First-principles data

We ran PET-OMat-S (machine-learned potential) on SrPdIn3Ga [Cm] and found that its conventional cell volume is 581.8 Å³ and its number of atoms in the cell is 24.
We ran DFT (PBE) on rutile NiF2 and found that its volume of the conventional unit cell (Z = 2) is 68.94 Å³.
We ran revTPSS on trigonal InGaAlSb3 [No. 156] and found that its unit-cell volume (6 atoms) is 186.4 Å³.
When CuAu-ordered Ga2AsSb is calculated with DFT (LDA), the unit-cell volume is 99.83 Å³ and the number of atoms in the cell is 4.
We ran EAM (force field) on MoPt3 [R-3m] and found that its cell volume (hexagonal axes) is 182.2 Å³ and its number of formula units Z is 3.
We ran r2SCAN+rVV10 on monoclinic CuTeSCl [No. 14] and found that its conventional cell volume is 382.7 Å³ and its number of formula units Z is 4.
When cubic Co3Ge [No. 221] is calculated with rSCAN, the unit-cell volume (Z = 1) is 45.74 Å³.
We ran DFT (LDA) on cubic Cu3SbSe4 [No. 215] and found that its volume of the conventional unit cell is 171.4 Å³ and its number of atoms in the cell is 8.
We ran PET-OMat-S+D3(BJ) (machine-learned potential) on monoclinic ZrPt2S2Se4 [No. 8] and found that its unit cell volume is 374.8 Å³ and its number of formula units Z is 2.
We ran DFT (PBE) on tetragonal LaYPt4Sn4 [No. 99] and found that its conventional cell volume is 232.1 Å³ and its number of formula units Z is 1.
When tetragonal YCuSb2 [No. 129] is calculated with DFT (r2SCAN), the unit cell volume is 183.0 Å³, the number of atoms in the cell is 8 and the volume per atom is 22.87 Å³.
When hexagonal Ce2USe3S3 [No. 189] is calculated with DFT (r2SCAN), the unit cell volume (9 atoms) is 201.2 Å³.